First-principles data

Hf2Co2Ir2GaAl (P-4m2) | r2SCAN | largest sphere-integrated spin magnetic moment: 1.45 μB | average spin splitting within 1 eV below the valence band maximum: 0.022 eV | avg. spin splitting (CBM to CBM + 1 eV): 0.033 eV | relative energy of the lowest-lying non-altermagnetic spin structure (lowest altermagnet taken as zero): -1.8 meV per magnetic atom